| crystal | space group | case | theory | remark | net magnetic moment μ [μB/atom] |
|---|---|---|---|---|---|
| LiAuS | Cmcm | - | r2SCAN+rVV10 | - | 0.00 |
| Li4LuTaO6 | Imm2 | - | hybrid DFT (HSE06) | - | 0.00 |
| H2Cl2O5 | P1 | - | r2SCAN+D4 | - | 0.00 |
| Rb6Hg3Ge4O12 | P1 | - | DFT (r2SCAN) | - | 0.00 |
| Gd8Fe8Br3 | P3m1 | - | r2SCAN+rVV10 | the magnetic order is undecided | 0.00 |
| ZnTa2N3 | Cm | - | DFT (r2SCAN) | - | 0.00 |
| SrMgS2 | P63mc | - | r2SCAN+rVV10 | - | 0.00 |
| Cs3LaBi2 | Ibam | - | DFT (r2SCAN) | - | 0.00 |
| Bi2S3 | Pnma | - | HSE06+D3 | - | 0.00 |
| HgInPb | P3m1 | - | DFT (r2SCAN) | - | 0.00 |
| L21 PrAg2In | - | - | DFT (r2SCAN) | 4f moments left out | 0.00 |
| luberoite (Pt5Se4) | - | - | DFT (r2SCAN) | - | 0.00 |
| Cs2LiYI6 | Fm-3m | - | r2SCAN+rVV10 | - | 0.00 |
| MnCuAs | Pnma | - | DFT (r2SCAN) | - | 0.00 |
| PdPtNi6 | Pmm2 | ferromagnetic | DFT (PBEsol) | - | 0.58 |
| Ag2TiBr6 | C2 | - | r2SCAN+rVV10 | - | 0.00 |